Calculated properties

Calculations on PtTe$_2$S$_6$ (C2/m, no. 12) with r2SCAN+rVV10 yield a vibrational entropy at 50 K of 35.1 J/(mol K), a vibrational entropy at 100 K of 92.7 J/(mol K), a vibrational entropy at 200 K of 199.8 J/(mol K), a vibrational entropy at 298 K of 277.2 J/(mol K), a vibrational entropy at 600 K of 426.6 J/(mol K) and a vibrational entropy at 1000 K of 539.1 J/(mol K). With DFT-r2SCAN, we obtain for Cr$_5$B$_3$ (I4/mcm, no. 140) a vibrational entropy at 50 K of 1.6 J/(mol K), a vibrational entropy at 100 K of 17.6 J/(mol K), a vibrational entropy at 200 K of 71.2 J/(mol K), a vibrational entropy at 298 K of 123.2 J/(mol K), a vibrational entropy at 600 K of 240.8 J/(mol K) and a vibrational entropy at 1000 K of 336.8 J/(mol K). In experiments on Cr5B3 (I4/mcm), the standard entropy is 137.7 J/(mol K) (tetragonal, 298 K). With PBEsol+DMFT, we obtain for V$_4$In$_2$CN (P$\bar{3}$m1, no. 164) an electronic specific-heat coefficient γ of 17.312 mJ/(mol K²). Calculations on a slab model of the (001) surface of IrNiO$_4$ (about 10 Å thick (on the ordered crystal's own axes)) with PBEsol+DMFT yield an electronic specific-heat coefficient γ of 23.574 mJ/(mol K²).